First-principles data

At the r²SCAN level, the (110) surface of cubic perovskite CsHgF3 (terminated by half a plane of F, with CsHgF beneath) shows a calculated surface band gap of 1.09 eV. According to r2SCAN+rVV10, C14H18Cl4MoN2 (space group C2/m) has an elastic constant C11 of 29.0 GPa, an elastic constant C12 of 12.3 GPa, an elastic constant C13 of 10.3 GPa, an elastic constant C22 of 17.8 GPa, an elastic constant C23 of 5.5 GPa and an elastic constant C33 of 27.0 GPa. According to r²SCAN, Lu3BiO3 (space group C2/m) (at 300 K) has a lattice thermal conductivity (κl) along [100] of 1.2 W/m-K, a lattice thermal conductivity along [010] of 1.7 W/m-K and a c-axis lattice thermal conductivity of 1.0 W/m-K. At the r2SCAN with spin–orbit coupling level, conduction-band electrons in Ag2 Ba2 F2 S1 Te1 (space group P4mm) shows a largest ratio of power factor to scattering time at 300 K of 2.4 ×10¹⁰ W/(m K² s), a largest ratio of power factor to scattering time at 600 K of 6.2 ×10¹⁰ W/(m K² s) and a largest ratio of power factor to scattering time at 900 K of 10 ×10¹⁰ W/(m K² s). According to r²SCAN, tin-119 Mössbauer spectra of Ag4 Ca5 Sn1 (space group P4/mmm) has a Sn isomer shift relative to CaSnO3 or SnO2 of 2.20 mm/s, a Sn quadrupole splitting of 1.31 mm/s, a tin electric field gradient (Vzz) of -15.8 ×10²¹ V/m² and a ηQ(Sn) of 0.00. According to r2SCAN+rVV10 shifted to the HSE06 gap, Cl6 Cs1 Th1 Tl1 (space group P-31c) has a zero-frequency electronic refractive index of 1.75, an electronic dielectric constant of 3.06, an index of refraction n for 589 nm light of 1.78, a Δn (long-wavelength limit) of 0.049, a birefringence at a wavelength of 589 nm of 0.054 and an Abbe number (νd) of 31. At the r²SCAN level, B3 K1 O9 Zn4 (space group P2/c) shows a per-axis rms displacement of K atoms from equilibrium at 298 K of 0.195 Å, a per-axis rms displacement of Zn atoms from equilibrium at 298 K of 0.105 Å, a per-axis rms displacement of B atoms from equilibrium at 298 K of 0.104 Å and a per-axis rms displacement of O atoms from equilibrium at 298 K of 0.128 Å. At the HSE06 with spin–orbit coupling level, holes in BiTeS (space group C2/m) shows a thermoelectric power at 900 K and a carrier density of 1e+18 cm⁻³ of -140 uV/K, a thermoelectric power at 900 K and a carrier density of 1e+19 cm⁻³ of -134 uV/K, a thermoelectric power at 900 K and a carrier density of 1e+20 cm⁻³ of -47 uV/K and a thermoelectric power at 900 K and a carrier density of 1e+21 cm⁻³ of 68 uV/K. At the r²SCAN level, Y6Pd2LiHg3 (space group I4mm) shows a density of 7.840 g/cm3, an avg. NN distance rNN of 3.068 Å, a lattice parameter along the a axis of 5.097 Å, a lattice parameter c of 22.09 Å and a mean distance between the Hg site and its first-shell neighbors of 3.341 Å. According to HISS, a (110) slab of Co1 La1 P2 Pd1 (t_film ≈ 8 Å, surface ∥ parent {100}_tet, Ni replacing the outermost Co) has a calculated E_gap of 0.0 eV. At the r²SCAN level, SrCa2 (space group Immm) shows an elastic constant C44 of 14.4 GPa, an elastic constant C55 of 3.7 GPa and an elastic constant C66 of 15.2 GPa. At the r2SCAN+rVV10 level, C3H20N4Se10 (space group Fmm2) (at the lattice parameters of C3H20N4S10) (remark: doubtful) shows a mh* (harmonic average over directions) of 2.050 mₑ. According to Boltzmann equation in r2SCAN, barium tantalum gallium silicate (Ba3Ga3TaSi2O14) (space group P321) has an off-diagonal fraction κOD/κL at 300 K (BTE, r2SCAN) of 13.29 %, a lattice thermal conductivity anisotropy ratio κ_max/κ_min at 300 K (BTE, r2SCAN) of 1.53, a lattice thermal conductivity along the least conductive direction at 300 K (r2SCAN) of 2.42 W/m-K, a r2SCAN BTE mode-averaged phonon linewidth normalized by frequency at 300 K of 2.40 % and a directionally averaged lattice thermal conductivity κL at 300 K from the r2SCAN phonon BTE of 2.86 W/m-K. According to optB86b-vdW, Ag(Ti) (site 2 of 3) in Mg1 Ni6 Ti5 (space group C2/m) (1/10 substitution) has a mean density of states in a window of roughly ±0.4 eV centred on EF of 0.934 states/eV per atom. According to PET-MAD-S 1.6 (machine-learned potential), ZrIn6 (space group Fm-3m) has a bulk modulus of 50 GPa. At the r²SCAN level, Al2 Ga2 Sn1 (space group P4/mbm) shows a Fermi-level density of states g(EF) in the presence of SOC of 0.40 per eV per atom. According to r²SCAN, B1 K1 O8 P2 Zn1 (space group C2/c) has a G of 22.7 GPa, a Young's modulus of elasticity of 57.7 GPa, a Poisson ratio (ν) of 0.27, a density of 2.99 g/cm3, a bulk modulus of 38.4 GPa and a universal anisotropy index A^U of 1.4. When B1 K1 O8 P2 Zn1 (monoclinic) is measured, the density is 2.991 g/cm³ (single crystal, calculated from X-ray cell). According to r²SCAN, Fe1 Si1 Ti1 (space group Pnma) has a TC of 673 K, a mean-field critical temperature of 1000 K, a θCW of 1000 K and a magnon bandwidth of 420 meV. According to r2SCAN+U, Ca4Mn3TiO10 (space group P1) has a calculated E_gap of 0.0 eV. According to r²SCAN, Al1 In1 O3 (space group P6_3/mmc) (T/K = 600) has a Λ_median of heat-carrying phonons of 32 nm, a v_median of heat-carrying phonons of 3.7 km/s and a median τ of heat-carrying phonons of 7.5 ps. According to r²SCAN, Ag1 Cu1 Sn2 (space group P4/mmm) has a mean density of states in a window of roughly ±0.2 eV centred on EF of 0.315 states/eV per atom and an average band velocity magnitude at EF of 10.12 10⁵ m/s. At the r2SCAN+rVV10 shifted to the HSE06 gap level, Hg1 Np1 Rb1 Te3 (space group Cmcm) shows a calculated offset of the absorption onset above the band gap of 0.65 eV and a lowest photon energy with direct absorption coefficient α_dir ≥ 10 μm⁻¹ of 2.06 eV. According to r2SCAN+rVV10, Pb5 S4 Se2 Sn1 (space group P-3m1) has an atomic volume of 27 Å³/atom. At the r²SCAN level, Ba1 O6 Se2 Zn1 (space group P2_1/c) shows a Zn quadrupolar coupling magnitude of 15.0 MHz and a highest NQR transition frequency for Zn of 4.39 MHz. According to r2SCAN with spin–orbit coupling, conduction-band electrons in barium nitridoborate (Ba3B2N4) (space group P2_12_12_1) has a thermoelectric power at 600 K and a carrier density of 1e+18 cm⁻³ of -614 uV/K, a thermoelectric power at 600 K and a carrier density of 1e+19 cm⁻³ of -416 uV/K, a thermoelectric power at 600 K and a carrier density of 1e+20 cm⁻³ of -220 uV/K and a thermoelectric power at 600 K and a carrier density of 1e+21 cm⁻³ of -60 uV/K. According to r²SCAN, B1 N1 Ru1 Y1 (space group P4/nmm) has a N quadrupolar coupling magnitude of 0.329 MHz and a highest NQR transition frequency for N of 0.247 MHz. At the r²SCAN level, Hf2 Pd3 Rh3 (space group Pmmm) shows an elastic constant C11 of 309 GPa, an elastic constant C12 of 162 GPa, an elastic constant C13 of 173 GPa, an elastic constant C22 of 307 GPa, an elastic constant C23 of 163 GPa and an elastic constant C33 of 304 GPa. At the PBEsol level, Bi1 O2 Sr2 Te3 Y1 (space group Cm) (biaxial ε∥ = +2.4%, (001) plane) (remark: doubtful) shows an average electron effective mass of 0.65 mₑ. According to diffusion Monte Carlo on cohesion (with LDA's fixed nodes, against r2SCAN+rVV10), As2 Ba5 O2 (space group Ima2) has a cohesive energy correction ΔE_coh from diffusion quantum Monte Carlo of -0.35 eV per atom. At the r2SCAN+rVV10 shifted to the HSE06 gap level, Br4 La1 Tl1 (space group C2/c) shows a lowest photon energy with direct absorption coefficient α_dir ≥ 1 μm⁻¹ of 4.74 eV, a calculated offset of the absorption onset above the band gap of 0.08 eV, a lowest photon energy with direct absorption coefficient α_dir ≥ 10 μm⁻¹ of 5.39 eV, an α_direct at λ = 589 nm of 0.00 per μm and a theoretical maximum power conversion efficiency of a 0.5 μm thick solar cell from direct absorption of 0.0 %. At the r2SCAN with HSE06 band edges level, Mn(Ca) in Bi2 Ca1 O4 (space group C2/m) (remark: further charges may be stable) shows a (2+/+) CTL above the VBM of 1.83 eV, a (2+/+) CTL below the CBM of 1.08 eV, a (+/0) CTL above the VBM of 1.94 eV and a donor ionization energy (+/0) of 0.97 eV. At the r²SCAN level, the 2p core orbital of sulfur in 8H-zinc monosulfide (space group P6_3mc) (reference: 2H-TaS2, in space group 194) shows an EB measured from E_VBM of 161.03 eV, a shift in binding energy of 0.22 eV, an initial-state contribution to the core-level shift of -0.59 eV and a final-state contribution to the core-level shift of 0.80 eV.